DFT results

Ba2InO4 [I4/mmm, no. 139]
functional: HSE06
calculated band gap: 0.0 eV

Mg3WN3 [Cmcm, no. 63]
functional: r2SCAN+SOC
remark: The undoped crystal's own electrons and holes change the coefficient by 10 μV/K or more up to 10²⁰ per cm³ at 300 K, up to 10²⁰ at 600 K and up to 10²¹ at 900 K, and the second set's often at heavier doping and lower temperature too. Those values, of which some even have their sign reversed, hang on the overlap, and on giving electrons and holes the same relaxation time. r2SCAN can close a real gap
undoped conductivity over relaxation time (c, 300 K): 310 ×10¹⁸ per Ω m s
undoped conductivity over relaxation time (c, 600 K): 320 ×10¹⁸ per Ω m s
undoped conductivity over relaxation time (c, 900 K): 320 ×10¹⁸ per Ω m s

KFe3(HAsO4)2(AsO4)2 [C2/c, no. 15]
functional: r2SCAN+U
mean Bader charge (K): 0.90 e
mean Bader charge (Fe): 2.01 e
mean Bader charge (H): 0.65 e
mean Bader charge (As): 2.84 e
mean Bader charge (O): -1.23 e

InGaAlVAs4 [Pm, no. 6], +0.8% uniaxial strain along [100]
functional: r2SCAN
longest distance from As to its first shell of neighbours: 2.629 Å
mean transverse strain: -0.210 %

Sr2Ir4GeAs3 [P-4m2, no. 115]
functional: r2SCAN
volume: 19 Å³ per atom

inverse spinel magnesium ferrite [Imma, no. 74], on the r2SCAN+U structure
functional: G0W0@HSE06
calculated band gap: 3.6 eV

BiPd2Se3 [P-3m1, no. 164]
functional: r2SCAN
bulk modulus: 58 GPa

NiRhBi4 [P2/m, no. 10], (10-1) facet, no spin
functional: r2SCAN+rVV10
surface energy: 0.9 J/m²

Gd2S3-type yttrium sesquioxide, CB electrons
functional: r2SCAN+SOC
Seebeck coefficient at 300 K (doping 1e+18 per cm³): -444 μV/K
Seebeck coefficient at 300 K (doping 1e+19 per cm³): -251 μV/K
Seebeck coefficient at 300 K (doping 1e+20 per cm³): -93 μV/K
Seebeck coefficient at 300 K (doping 1e+21 per cm³): -21 μV/K

Na2RuH2F8 [C2/m, no. 12]
functional: HSE06
calculated band gap: 2.6 eV

sodium tetrafluoroantimonate(III) (NaSbF4) [P21/c, no. 14]
functional: HSE06
calculated least direct gap: 5.72 eV
calculated band gap with spin-orbit coupling: 5.54 eV
calculated least direct gap with spin-orbit coupling: 5.67 eV

CoAu2(CN)8·8H2O [P-1, no. 2]
functional: r2SCAN+rVV10
effective density of valence states at 300 K: 9.8e+20 per cm³
distance to the next valence band of its spin: 0.02 eV
distance to the valence top of the other spin: 0.63 eV